* Cu5ClBr4 (I4/mmm, no. 139): PBEsol+D3 unit cell volume (20 atoms) 353.5 Å³
* Ni4Ga3Ge4 (R-3m, no. 166): r²SCAN unit cell volume (hexagonal axes, Z = 3) 477.8 Å³
* V2MoTe6 (P-6m2, no. 187): rev-vdW-DF2 unit cell volume (9 atoms) 234.4 Å³
* Ag2CuSbSe4 (I-4, no. 82): r²SCAN+rVV10 unit cell volume (16 atoms) 405.6 Å³
* MgZn4O5 (Immm): PBEsol unit cell volume 192.7 Å³, number of formula units Z 2
* CeAu2Al2 (P4/nmm, no. 129): r²SCAN unit cell volume (Z = 2) 204.0 Å³
* Pb2SeTe (P4/nmm, no. 129): r²SCAN unit cell volume 258.1 Å³, number of atoms in the cell 8, volume per atom 32.26 Å³
* Cs3RbSe6 (Cm, no. 8): PBEsol unit cell volume 703.1 Å³, number of atoms in the cell 20
* SrRhCd2 (Cmcm, no. 63): r²SCAN unit cell volume (16 atoms) 379.4 Å³
* ScP3O9 (Cc): r²SCAN unit cell volume (Z = 4) 693.2 Å³
* Ta3Co5B2 (P4/mbm): PBE unit cell volume (20 atoms) 229.4 Å³
* Na6H4ClF (C2/m, no. 12): HSE06 unit cell volume 368.8 Å³, number of formula units Z 2, volume per atom 15.37 Å³
* GeSbSe3 (R3m, no. 160): SCAN+rVV10 unit cell volume (hexagonal axes, 15 atoms) 370.3 Å³
* BiAsSe2Te (R3m, no. 160): PET-MAD-S 1.6+D3(BJ) (machine-learned potential) unit cell volume (hexagonal axes, Z = 3) 411.9 Å³, volume per atom 27.46 Å³
* BaBi2O6 (P-31m, no. 162): PET-OMAD-S (machine-learned potential) unit cell volume (9 atoms) 156.6 Å³
* monoclinic potassium lutetium double tungstate: HSEsol unit cell volume (Z = 4) 603.4 Å³
* CsLa2CuTeS3 (Cmcm, no. 63): r²SCAN unit cell volume (Z = 4) 960.6 Å³
* LiMg2AlSe4 (I-42m, no. 121): HSE06 unit cell volume 398.9 Å³, number of formula units Z 2, volume per atom 24.93 Å³
* MgTa2C (R3m, no. 160): MACE-MPA-0 (machine-learned potential) unit cell volume (hexagonal axes, Z = 3) 186.2 Å³
* BaSrLaAlO5 (Ima2): HSE06 unit cell volume 538.6 Å³, number of atoms in the cell 36, volume per atom 14.96 Å³
* VNi (Pm-3m, no. 221): PBEsol unit cell volume (2 atoms) 23.79 Å³
* PbZnS2 (P-6m2): rVV10 unit cell volume (Z = 2) 226.4 Å³, volume per atom 28.30 Å³
* Ni5Zn4Ga (P4/mmm, no. 123): r²SCAN unit cell volume (Z = 1) 116.5 Å³
* ZrTiO4 (I41/a): PBEsol unit cell volume 255.1 Å³, number of atoms in the cell 24
* ThBeSn (P6_3/mmc, no. 194): r²SCAN unit cell volume 135.5 Å³, number of atoms in the cell 6
* Y2SnSbTe2 (P-4m2, no. 115): r²SCAN unit cell volume 169.4 Å³, number of formula units Z 1
* Na2PdPb (F-43m, no. 216): PBE unit cell volume 354.2 Å³, number of atoms in the cell 16
* In4PAs2Sb (Cm, no. 8): PBEsol unit cell volume 460.7 Å³, number of formula units Z 2
* nickel (Im-3m, no. 229): ADP (force field) unit cell volume 21.23 Å³, number of atoms in the cell 2, volume per atom 10.61 Å³
* InGaAsSb (P4mm, no. 99): r²SCAN unit cell volume (4 atoms) 104.0 Å³
* Ba2S3 (P-1): PET-OMat-S (machine-learned potential) unit cell volume 154.0 Å³, number of atoms in the cell 5
* MnIrAl4 (Pmmm, no. 47): r²SCAN unit cell volume 83.52 Å³, number of formula units Z 1